Calculated properties

Crystal & Space group & Theory & Cell volume per atom [Å³ per atom] \\
\hline
WCr4 & I4/m & r²SCAN & 13.3 \\
orthorhombic InOCl & Pmmn & rev-vdW-DF2 & 19.8 \\
Cd2SeTe & P4/nmm & vdW-DF-cx & 25.3 \\
Sr6MgSi2 & Immm & r²SCAN & 37.9 \\
tetragonal HgSb2 & I4122 & r²SCAN & 32.6 \\
Sr3AgF7 & Cmcm & r²SCAN & 16.7 \\
trigonal Ni2CoMnSi2 & P-3m1 & r²SCAN & 11.2 \\
TiMoIr6 & P-6m2 & r²SCAN & 14.3 \\